Experiment gives unstrained CdSe (sphalerite, F-43m) a band gap of 1.7 eV (300 K, direct). When zinc-blende CdSe [F-43m] (-3% uniaxial strain along [110]) is calculated with HSE06, the calculated band gap is 1.38 eV.
When orthorhombic Sc<sub>4</sub>SbS<sub>2</sub> [Cmcm] is calculated with r²SCAN, the average interband ε₂ between 800 and 2500 nm is 33.
When monoclinic C<sub>16</sub>H<sub>10</sub>F<sub>2</sub>N<sub>2</sub> [P2<sub>1</sub>/c] is calculated with r2SCAN+rVV10, the calculated band gap is 2.56 eV.
We ran r2SCAN+rVV10 on orthorhombic Cs<sub>2</sub>BeBr<sub>4</sub> [Pnma] and found that its electron effective mass m<sub>e</sub>* along the a direction is 0.35 m0, its effective electron mass in the b direction is 0.36 m0 and its electron m* (∥ c) is 0.36 m0.
We ran r²SCAN on hexagonal CaYPd<sub>4</sub>Sn<sub>2</sub> [P-6m2] and found that its free-carrier plasma frequency is 5.55 eV, its √⟨v_F²⟩ is 7.02 ×10⁵ m/s, its product of electrical resistivity ρ and carrier mean free path λ is 11.7 ×10⁻¹⁶ Ω m², its minimum plasma frequency is 4.17 eV, its largest principal plasma frequency is 6.13 eV and its ρλ product along the best axis is 9.88 ×10⁻¹⁶ Ω m².
When tetragonal Ba<sub>5</sub>MgAg<sub>2</sub> [I4/mcm] is calculated with r²SCAN, the local magnetic moment on Mg is 0.19 μ_B.
We ran r2SCAN+rVV10 on monoclinic Cs<sub>2</sub>Ge<sub>2</sub>Se<sub>5</sub> [C2/c] and found that its ΔE(VB1–VB2) is 0.00 eV.
When Fm-3m LaMg3(110) on Pnnm CaCl2(010) is calculated with r2SCAN+rVV10 (remark: this method failed a lab check: work of separation), the work of separation W<sub>sep</sub> is 0.52 J/m².
When Fe6Ge5 [C2/m] is calculated with r²SCAN, the mean Bader effective charge Q<sub>B</sub> of Fe is 0.18 e and the mean Bader effective charge Q<sub>B</sub> of Ge is -0.22 e.
When orthorhombic SrYGa<sub>3</sub> [Cmcm] is calculated with r²SCAN, the single-crystal elastic constant C44 is 45.7 GPa, the single-crystal elastic constant C55 is 43.6 GPa and the single-crystal elastic constant C66 is 31.7 GPa.
We ran r2SCAN+rVV10 with HSE06 band edges on Sr vacancy in SrS3 [Aea2] (in the growth that favours it most) (remark: further charges may be stable) and found that its energy of formation for net charge -2 with the electron chemical potential at the VBM is 2.28 eV.
We ran r²SCAN on thenardite-type Cd<sub>2</sub>SiO<sub>4</sub> and found that its conduction-band effective mass is 0.32 m0.
We ran MACE-MPA-0 (machine-learned potential) on HfZr7 [Immm] and found that its cell volume per atom is 23.0 Å³ per atom.
We ran r²SCAN on rhombohedral MoSi<sub>4</sub>C<sub>5</sub> [R3m] (biaxially strained by +0.5% in the (0001) plane) and found that its a is 3.107 angstrom, its c lattice constant is 39.25 angstrom, its crystal density is 4.075 g/cm³, its mean distance to the closest neighbouring atom is 1.906 angstrom, its min. Si–1NN distance is 1.891 angstrom and its longest center-to-vertex distance in the Si coordination polyhedron is 1.913 angstrom.
When Mo6IrPt [P4/mmm] is calculated with GGA-PBEsol, the average DOS within approximately ±0.2 eV of the Fermi level is 0.919 states/eV per atom, the Voigt–Reuss–Hill shear modulus is 116.8 GPa, the polycrystalline Young's modulus (Hill) is 309.4 GPa, the elastic tensor component C<sub>11</sub> is 383.6 GPa, the elastic tensor component C<sub>12</sub> is 250.7 GPa and the elastic tensor component C<sub>13</sub> is 247.3 GPa.
We ran r2SCAN with HSE06 band edges on a substitutional aluminum impurity at the magnesium site in trigonal Mg<sub>2</sub>CdO<sub>3</sub> [P-3m1] (remark: further charges may be stable) and found that its ε(+/0) − E<sub>v</sub> is 3.62 eV and its E<sub>c</sub> − ε(+/0) is 0.03 eV.
We ran r²SCAN on V5Ga3 [I4/mcm] and found that its E<sub>form</sub> is -0.28 eV/atom.
We ran r2SCAN+rVV10 on tetragonal Ca<sub>4</sub>LaTe<sub>5</sub> [I4/mmm] and found that its zz component of the La electric-field-gradient tensor in its principal axis system is 2.21 ×10²¹ V/m², its lanthanum electric field gradient (EFG) asymmetry parameter is 0.00, its absolute value of eQV_zz/h at the lanthanum nucleus is 11.0 MHz and its highest NQR transition frequency for La is 2.36 MHz.
We ran r2SCAN+rVV10 on triclinic C<sub>11</sub>H<sub>6</sub>Fe<sub>3</sub>N<sub>2</sub>O<sub>8</sub>S<sub>2</sub> [P-1] and found that its E<sub>hull</sub> is 284 meV atom⁻¹, its cohesive energy is 5.25 eV/atom and its crystal density is 2.10 g/cm³.
When LaCrSi [Pnma] is calculated with r²SCAN, the mean local plus induced spin moment per Cr atom is 4.18 μ_B.
We ran r2SCAN with HSE06 band edges on a substitutional tin impurity at the indium site in chalcopyrite CuInS<sub>2</sub> [I-42d] (under the most favorable growth conditions for the defect) and found that its E<sub>form</sub> (E<sub>F</sub> at midgap) is 0.28 eV.
We ran r2SCAN+U on tetragonal LiNiCoF<sub>6</sub> [P4<sub>2</sub>nm] and found that its E<sub>hull</sub> is 0.0 meV atom⁻¹ and its crystal density is 4.14 g/cm³.
When a substitutional germanium impurity at the arsenic site in monoclinic As<sub>2</sub>Se<sub>3</sub> [C2/m] (lattice site 4i, frac. coords [0.3, 0, 0.86]) is calculated with r2SCAN+rVV10 with HSE06 band edges, the no. of unpaired e⁻ (charge +1) is 0.00, the no. of unpaired e⁻ (charge 0) is 1 and the no. of unpaired e⁻ (charge -1) is 0.00.
We ran r2SCAN with HSE06 band edges on a substitutional strontium impurity at the barium site in cubic BaF<sub>2</sub> and found that its ZPL position for electron capture by a center of charge +1 is 6.75 eV, its lattice relaxation energy for electron capture by the +1 charge state is 2.80 eV, its average phonon energy for electron capture in charge state +1 is 47 meV, its lower limit on the Huang–Rhys factor for electron capture by a center of charge +1 is 60.3, its classical barrier for nonradiative electron capture in the +1 charge state is 1.39 eV and its peak photon energy emitted if electron capture by the +1 charge state is radiative is 3.94 eV.
We ran HSE06 on orthorhombic W<sub>3</sub>Rh<sub>5</sub> [Amm2] and found that its lowest zone-centre optic mode frequency (negative when imaginary) is 100.1 cm-1.
We ran r²SCAN on Ca12Zn6Sn [Im-3] and found that its mean Bader effective charge Q<sub>B</sub> of Ca is 1.22 e, its mean Bader effective charge Q<sub>B</sub> of Zn is -1.85 e and its mean Bader effective charge Q<sub>B</sub> of Sn is -2.92 e.
We ran HSE06 + spin-orbit coupling on electrons in the conduction band of tetragonal ZnAlBS<sub>4</sub> [I-4] and found that its Seebeck coefficient at 900 K and a carrier concentration of 1e+18 cm⁻³ is -627 μV/K, its Seebeck coefficient at 900 K and a carrier concentration of 1e+19 cm⁻³ is -431 μV/K, its Seebeck coefficient at 900 K and a carrier concentration of 1e+20 cm⁻³ is -253 μV/K and its Seebeck coefficient at 900 K and a carrier concentration of 1e+21 cm⁻³ is -117 μV/K.
We ran r²SCAN on tetragonal Ni<sub>15</sub>AlSn<sub>4</sub> [P4/mmm] and found that its total m<sub>s</sub> (with SOC) is 1.48 μB per formula unit.
When GaUBr5 [C2/c] is calculated with r2SCAN+U shifted to the HSE06 gap, the calculated energy difference ΔE (absorption onset minus band gap) is 0.15 eV, the E<sub>onset</sub> (direct absorption, α = 10/μm) is 3.98 eV, the direct contribution to the absorption coefficient at 589 nm is 0.00 per μm and the ideal PCE at 0.5 μm absorber thickness (direct transitions only) is 7.3 %.
When BiScIrO6 [Pnc2] is calculated with r2SCAN+rVV10, the highest magnetic moment on any atom is 0.69 μ_B, the μ<sub>0M</sub> is 0.00 T, the modulus of the electron spin polarization P(E<sub>F</sub>) is 0.00 % and the energy of the lowest non-ferromagnetic order relative to the ferromagnetic state is -18 meV per magnetic atom.
When tetragonal ZnSiAs<sub>2</sub>(110) on a cubic Ge(110) substrate is calculated with HSE06 (remark: not checked against measurements), the valence-band edge of ZnSiAs<sub>2</sub> above that of Ge is -0.78 eV and the conduction-band edge of ZnSiAs<sub>2</sub> above that of Ge is 0.20 eV.
We ran r2SCAN+rVV10 on cubic Al(111) on rhombohedral LaCuO<sub>2</sub>(01-12) (remark: this method failed a lab check: work of separation) and found that its work of separation W<sub>sep</sub> is 1.06 J/m².